We ran r²SCAN+rVV10 on Ba2Sb2O2Se3 in C2/m (remark: has imaginary modes; without LO-TO splitting) and found that its top zone-centre optical mode is 618 cm^-1.

We ran PET-OMat-S (machine-learned potential) on ScHfZr3 in Cm (+2.4% equibiaxial strain in (001)) (remark: without LO-TO splitting) and found that its top zone-centre optical mode is 176 cm^-1.

We ran DFT-LDA on ZrAu7 in Fm-3m (remark: without LO-TO splitting) and found that its top zone-centre optical mode is 181 cm^-1.

We ran GGA-PBEsol on SrPb2Te3 in Immm (remark: without LO-TO splitting) and found that its top zone-centre optical mode is 143 cm^-1.

When ordered Na0.5Li1.5BF5 in C2/m ((001) plane strained biaxially by +1%, remaining dimensions unchanged) is calculated with r²SCAN (remark: without LO-TO splitting), the top zone-centre optical mode is 1089 cm^-1.

When La2CuFeO6 in R-3 is calculated with r²SCAN+U (remark: without LO-TO splitting), the top zone-centre optical mode is 621 cm^-1.

When MgZnTe2 in P-4m2 is calculated with MACE-MPA-0 (machine-learned potential) (remark: without LO-TO splitting), the top zone-centre optical mode is 268 cm^-1.

We ran HSE on Pt2CuIn in P4/mmm (remark: without LO-TO splitting) and found that its top zone-centre optical mode is 191 cm^-1.

We ran r²SCAN on SrAl4O7 in C2/c (+2% uniaxial strain along [010], other dimensions held) (remark: without LO-TO splitting) and found that its top zone-centre optical mode is 940 cm^-1.

When BaAs2N in C2/m is calculated with r²SCAN (remark: without LO-TO splitting), the top zone-centre optical mode is 764 cm^-1.